According to DFT-PBEsol, intermetallic YAgAl2 (R-3m) has a coherence length ξ of the defect-free superconductor of 741 nm, a twice the first moment of the Eliashberg function α²F(ω) of 190 meV², a clean-limit London penetration depth of 72 nm and an ωln of 17.1 meV.